Simulation summary

Q: What does r²SCAN give for Sr2Pd2Ge (C2/c)?
A: The magnitude of CQ(Pd) is 226 MHz, the highest NQR transition frequency for Pd is 66.0 MHz, the EFG Vzz (Ge) is -1.86 ×10²¹ V/m², the quadrupole asymmetry parameter for germanium is 0.81, the magnitude of CQ(Ge) is 8.82 MHz and the highest NQR transition frequency for Ge is 1.39 MHz.

Q: What does r2SCAN+rVV10 give for non-crystalline 43.4In2O3·26.4WO3·11.6Al2O3·18.6SiO2 (remark: a learned potential made the glass)?
A: The density is 5.856 g/cm^3, the E-modulus is 82.993 GPa, the average cation coordination number is 5.180, the avg. bond length is 2.000 Å and the formation energy E_f is -2.232 eV per atom.

Q: What does r²SCAN give for Mn5Pt6Al (Cmmm)?
A: The Mn 3d contribution to N(EF) in states per eV per Mn atom is 0.18, the Pt 5d contribution to N(EF) in states per eV per Pt atom is 0.15 and the Al 3p contribution to N(EF) in states per eV per Al atom is 0.22.

Q: What does r²SCAN give for Sr2Zn2In (Cmmm)?
A: The interband ε2 at 3 eV is 6.7 and the interband ε2 at 5 eV is 3.4.